First-principles data

formula & space group & theory & remark & result \\
\hline
orthorhombic Zn₆InGa₆ & Immm, orthorhombic & r²SCAN & - & energy above hull 102 meV/atom; cohesive energy 2.07 eV/atom; states at Fermi level 0.32 per eV per atom; unenhanced Sommerfeld coefficient 9.6 mJ/(mol K²); density 6.93 g/cm³ \\
triclinic AgV₆O₁₅ & P1̄, triclinic & r²SCAN+U & - & energy above hull 4 meV/atom; states at Fermi level 0.09 per eV per atom; unenhanced Sommerfeld coefficient 4.6 mJ/(mol K²); density 4.16 g/cm³ \\
Ge₀.₃₄Sb₀.₁₅Te₀.₅₁ glass & - & r²SCAN+rVV10 & a learned potential made the glass & vibrational entropy at 300 K 5.63 k_B per atom; zero-point energy 19.9 meV/atom \\
CuSn with 2/10 of the Cu sublattice occupied by Au and 5/10 of the Sn sublattice by Pb & - & r²SCAN & it fails the test of stability & volume change on forming from the elements -2.11 %; heat of formation 0.00920 eV/atom; energy above competing phases 0.065 eV/atom \\